Computed values

CeRuSbO (P4/nmm, tetragonal) / PBEsol / B0: 100 GPa
D019 WIr3 (P63/mmc) / r2SCAN / B0: 382 GPa
SrLuAuS₃ (Cmcm, orthorhombic) / MACE-MPA-0 (machine-learned potential) / B0: 55 GPa
Zn₂Cd₃SeTe₄ (Cm, monoclinic) / PET-MAD-S 1.6 (machine-learned potential) / B0: 43 GPa
Zr₃ScCd₄ (I4mm, tetragonal) / PBEsol / B0: 85 GPa
Sr₂InMoO₆ (P2₁/c, monoclinic) / r2SCAN+U / B0: 156 GPa
Ba₄Sr₃Zn (P4/mmm, tetragonal) / r2SCAN / B0: 12 GPa
Cs₂RbAlSb₂ (Ibam, orthorhombic) / r2SCAN+rVV10 / B0: 14 GPa
ScCrBC (P6₃mc, hexagonal) / r2SCAN / B0: 190 GPa
La₃TiBi₅ (P6₃/mcm, hexagonal) / r2SCAN+rVV10 / B0: 60 GPa
La₂PtAl (R3m, rhombohedral) / MACE-MPA-0 (machine-learned potential) / B0: 51 GPa
FeAlGe (I4mm) / r2SCAN / B0: 134 GPa